DFT results

Within SevenNet-l3i5 (machine-learned potential), monoclinic La5Ta2O12 (C2/m) is found to have a cell volume V (Z = 2) of 600.4 Å³.